Computed values

C18H16CoN6O2S2 (P-1) by r2SCAN+rVV10 => net magnetic moment of the monolayer 3 μB per formula unit, out-of-plane distance between a layer's outermost nuclei 7.17 Å, interlayer d-spacing of the bulk 6.52 Å, shortest interlayer contact 2.05 Å
sodium uranium iodide (NaUI4) (#12) by r2SCAN+rVV10 => net magnetic moment of the monolayer 3 μB per formula unit, interlayer d-spacing of the bulk 7.02 Å, shortest interlayer contact 4.24 Å
iron zirconium chloride (FeZrCl6) (#15) by r2SCAN+U+rVV10 => net magnetic moment of the monolayer 4 μB per formula unit, out-of-plane distance between a layer's outermost nuclei 2.90 Å, interlayer d-spacing of the bulk 5.85 Å, shortest interlayer contact 3.64 Å
Mg4NiO4(OH)2 (P-3m1) by r2SCAN+U+rVV10 => net magnetic moment of the monolayer 2 μB per formula unit, out-of-plane distance between a layer's outermost nuclei 13.61 Å, layer strain upon isolation from the bulk 0.0 %, interlayer d-spacing of the bulk 14.47 Å, shortest interlayer contact 1.92 Å
C12H10Cu3N36O2 (#2) by r2SCAN+rVV10 => net magnetic moment of the monolayer 1 μB per formula unit, out-of-plane distance between a layer's outermost nuclei 8.99 Å, interlayer d-spacing of the bulk 7.35 Å, shortest interlayer contact 1.67 Å